## tetragonal LiInO2
PET-OMat-S (machine-learned potential) results
unit cell volume: 181.7 Å³
number of atoms in the cell: 16